First-principles data

r²SCAN+U predicts that CoCrGeO6 (space group P4_2nm) has a modulus of rigidity (G) of 127 GPa, a Young's modulus of 326 GPa, a Poisson's coefficient ν of 0.29, a ρ of 5.66 g/cm3, a bulk modulus B of 250 GPa and a universal anisotropy index (5G_V/G_R + K_V/K_R − 6) of 2.0.
PBEsol predicts that Pb2InPaS6 (space group P2_1/c) has a modulus of rigidity (G) of 22 GPa and a Young's modulus of 59 GPa.
r²SCAN+U predicts that SrPbMnUO6 (space group Pc) has a modulus of rigidity (G) of 40 GPa and a Young's modulus of 107 GPa.
r²SCAN+U gives Ba3Ti2VO8 (space group P-3m1) a modulus of rigidity (G) of 48.5 GPa, a Young's modulus of 124 GPa, a Poisson's coefficient ν of 0.27, a ρ of 5.24 g/cm3, a bulk modulus B of 89.2 GPa and a universal anisotropy index (5G_V/G_R + K_V/K_R − 6) of 0.33.